First-principles data

tetragonal Sr5Se4Te (space group I4/m) by HSE06 => volume of the conventional unit cell 643.5 Å³, number of atoms in the cell 20, volume per atom 32.18 Å³
monoclinic NbAu5 (space group P2/m) by r2SCAN => unit-cell volume 105.8 Å³, number of atoms in the cell 6
BaCa2N2 (space group P-3m1) by r2SCAN => cell volume V 100.1 Å³, number of formula units Z 1
tetragonal SrCuS2 (space group P4/mmm) by MS-B86bl => conventional cell volume 89.82 Å³, number of formula units Z 1
orthorhombic Y2Te5 (space group Cmcm) by HSE06 => unit cell volume (28 atoms) 842.0 Å³, volume per atom 30.07 Å³
trigonal PtSe2 (space group P-3m1) by HSE06 (remark: it relaxed far from the starting structure) => conventional cell volume (Z = 1) 77.79 Å³
orthorhombic SnSi2C3 (space group Cmc2_1) by PBEsol => cell volume (24 atoms) 285.7 Å³
A15 Nb3Te by r2SCAN => cell volume (Z = 2) 146.2 Å³
ZrSi2 (space group P6222) by r²SCAN+rVV10 => cell volume V 148.8 Å³, number of formula units Z 3
orthorhombic CaCrOS (space group Cmc2_1) by SevenNet-l3i5 (machine-learned potential) (remark: doubtful: it relaxed to a cell whose proportions differ from the given one's by over 8%) => unit cell volume 307.8 Å³, number of formula units Z 4, volume per atom 19.24 Å³
monoclinic CrS by revPBE+D3 (remark: D3 may have made this false) => volume of the conventional unit cell 126.2 Å³, number of atoms in the cell 8
Ti2S3Se (space group P3m1) by PBE+D3(BJ) => unit cell volume 115.1 Å³, number of formula units Z 1
rhombohedral PtNi3 (space group R-3m) by PBEsol => unit cell volume (hexagonal axes) 142.7 Å³, number of formula units Z 3
orthorhombic OsSe2 (space group Pnnm) by PET-OMat-S+D3(BJ) (machine-learned potential) => volume of the unit cell 110.8 Å³, number of atoms in the cell 6
rhombohedral LiBa3PtO6 (space group R-3c) by r2SCAN => volume of the conventional unit cell (hexagonal axes, 66 atoms) 1024 Å³
rhombohedral CdIn4P4Se (space group R3m) by PBEsol => unit cell volume (hexagonal axes, Z = 3) 776.9 Å³
rhombohedral HgTa2O6 (space group R32) by r2SCAN => conventional cell volume (hexagonal axes, Z = 3) 353.4 Å³
monoclinic Ga2BNP2 (space group Cm) by PBEsol => unit cell volume 168.4 Å³, number of atoms in the cell 12
orthorhombic La4PSbAs2 (space group Cmmm) by SevenNet-l3i5 (machine-learned potential) => cell volume V 488.5 Å³, number of atoms in the cell 16
rhombohedral TlSbTe2 (space group R3m) by PET-OMat-S (machine-learned potential) => cell volume V (hexagonal axes) 423.2 Å³, number of formula units Z 3, volume per atom 35.27 Å³
Fe2OF3 (space group Imma) by r²SCAN+U => unit cell volume 277.9 Å³, number of atoms in the cell 24, volume per atom 11.58 Å³
calcite-type FeBO3 (space group R-3c) by rVV10 => cell volume (hexagonal axes) 276.0 Å³, number of atoms in the cell 30
alpha-SnO (space group P4/nmm) by vdW-DF3-opt2 => unit cell volume (4 atoms) 71.36 Å³
MnP-type VAs (space group Pnma) by PBE => unit cell volume 124.9 Å³, number of atoms in the cell 8
Sr2Ni2O5 (space group P4/mmm) by PBE => volume of the conventional unit cell (Z = 1) 112.2 Å³
HfTa3Si4 (space group Pmm2) by PBE => volume of the unit cell (8 atoms) 132.4 Å³
L12 ZnPt3 (space group Pm-3m) by r2SCAN => unit cell volume (4 atoms) 59.11 Å³
orthorhombic YScInN3 (space group Pmmn) by r2SCAN => unit cell volume 154.9 Å³, number of atoms in the cell 12, volume per atom 12.91 Å³
Rb4Al5In (space group Imm2) by PBEsol => conventional cell volume (20 atoms) 646.8 Å³
monoclinic BaPt5In2 (space group C2/m) by r2SCAN => unit cell volume (Z = 2) 325.6 Å³, volume per atom 20.35 Å³
hexagonal ZrAuGa (space group P-6m2) by r2SCAN => cell volume V 111.0 Å³, number of formula units Z 2
trigonal Ge6SiC (space group P3m1) by GFN1-xTB (tight binding) => unit-cell volume 169.9 Å³, number of formula units Z 1